Calculated properties

Sr2CaSbBr2Cl (P4/mmm) / r2SCAN / ΔHf -2.1 eV per atom
CsPd2F5 (Imma) / r2SCAN / ΔHf -1.9 eV per atom
ZnHgSe2 (P21/m), lattice fixed to that of ZnHgS2 / LDA (remark: doubtful: the gap is so narrow that the bands may be crossed or inverted) / computed VBM–CBM gap 0.1 eV
Pd5CuZn4 (P4/mmm) / r2SCAN / palladium 4d density of states at the Fermi energy per eV per palladium atom 0.18 / copper 3d density of states at the Fermi energy per eV per copper atom 0.10 / zinc 3d density of states at the Fermi energy per eV per zinc atom 0.006
Sr2Fe2O5 (Fmmm) / r2SCAN+U / rigidity modulus 54.2 GPa / Young's modulus 142 GPa / ν 0.31 / calculated density 4.94 g/cm3 / B 120 GPa / universal elastic anisotropy index 0.29
EuAl2Ge (Pnma), (100) surface, Al-terminated, with Al beneath and, on the other side, EuAl-terminated, with Ge beneath / r2SCAN / mean surface excess energy per unit area 1.10 J m-2 / mean tensile surface stress τ (in-plane average) 1.0 N/m
AgInAt4 (I-4), +0.8% isotropic strain within the (001) plane / r2SCAN / lattice strain Δd/d0 of the (001) planes -0.889 %
Pd3B (P6322) / r2SCAN / incompressibility 185 GPa
amorphous Ge10Te90 oxide / r2SCAN+rVV10 (remark: a learned potential made the glass) / Cahill-Watson-Pohl minimum thermal conductivity at T = 300 K 0.60 W m-1 K-1 / Cahill–Pohl κ_min in the high-temperature limit 0.62 W m-1 K-1 / vL 3.26 km s⁻¹ / vT 1.84 km s⁻¹
Ge7Si25 (P1) / r2SCAN / energy above the ground-state hull 6 meV atom⁻¹ / E_coh per atom 4.49 eV per atom / calculated density 3.04 g/cm3
Rb2Cu3FeF12 (C2/m) / HSE06 / computed VBM–CBM gap 0.0 eV
Ti5Ir6In (Cmmm) / r2SCAN / titanium 3d density of states at the Fermi energy per eV per titanium atom 0.87 / iridium 5d density of states at the Fermi energy per eV per iridium atom 0.27 / indium 5s density of states at the Fermi energy per eV per indium atom 0.044 / indium 5p density of states at the Fermi energy per eV per indium atom 0.18
Mg2TeO5 (Cmcm), temperature: 300 / r2SCAN / lattice thermal conductivity κL in the c direction at 300 K from the phonon BTE with the r2SCAN functional 7.77 W m-1 K-1
digallium monoxide (Ga2O) (P63mc) / r2SCAN+rVV10 / mean atomic volume 16 Å³/atom
La2Mg6Ga3 (P-62m) / r2SCAN / mean Bader atomic volume of lanthanum 26.9 Å^3 / mean Bader atomic volume of magnesium 11.6 Å^3 / mean Bader atomic volume of gallium 45.9 Å^3
cubic CsBr (110)/trigonal B2O3 (01-11) stack / r2SCAN+rVV10 with HSE06 band edges / VBO (CsBr − B2O3) 2.67 eV / CBO (CsBr − B2O3) -0.274 eV
C17H19ClN2S (Pc) / r2SCAN+rVV10 / energy above the ground-state hull 145 meV atom⁻¹ / E_coh per atom 4.84 eV per atom / calculated density 1.36 g/cm3
LiMnPuO6 (P-31c) / r2SCAN shifted to the HSE06 gap / long-wavelength index of refraction 2.47 / high-frequency relative permittivity 6.11 / index of refraction at 589 nm 2.67 / zero-frequency electronic birefringence Δn(0) 0.427 / 589 nm birefringence 0.508 / direct absorption edge (α = 1 μm⁻¹) 2.63 eV
glassy Si45Te55 (at.%) / r2SCAN+rVV10 (remark: a learned potential made the glass) / specific heat capacity in the harmonic approximation at 100 K 0.180 J/g·K / specific heat capacity in the harmonic approximation at 150 K 0.220 J/g·K / specific heat capacity in the harmonic approximation at 200 K 0.246 J/g·K / specific heat capacity in the harmonic approximation at 250 K 0.262 J/g·K / specific heat capacity in the harmonic approximation at 300 K 0.272 J/g·K / specific heat capacity in the harmonic approximation at 400 K 0.284 J/g·K
cubic SrZrO3 (100)/B1 MgO (100) stack / r2SCAN+rVV10 with HSE06 band edges / VBO (SrZrO3 − MgO) 0.04 eV / CBO (SrZrO3 − MgO) -1.81 eV
strontium polonide (SrPo) (Fm-3m), (001) surface, 13.5 Å thin film / PBEsol / valence band maximum below the vacuum level 4.4 eV
LiH4IO6·H2O (P-1) / r2SCAN+rVV10 / ratio of bulk to shear moduli (K/G) 2.00 / longitudinal sound velocity 4.37 km s⁻¹ / speed of sound (transverse waves) 2.40 km s⁻¹ / Debye-averaged speed of sound 2.67 km s⁻¹ / Debye characteristic temperature 386 K / minimum lattice contribution to the thermal conductivity 1.2 W m-1 K-1
Li4MgGe2S7 (Cc) / r2SCAN / computed VBM–CBM gap 3.1 eV; vs experiment: Li4MgGe2S7 (monoclinic): band gap 4.12 eV
LaFeCoP2 (I-4m2) / r2SCAN / unscreened plasma energy of the conduction electrons 3.78 eV / minimum principal-axis bare plasma energy ħω_p,min 3.66 eV / position of the lowest plasmon resonance 16.40 eV / solar absorptance αs (opaque) 46 % / visible light transmittance of a 10 nm film 24 % / spectral width of the indefinite-permittivity range 0.00 eV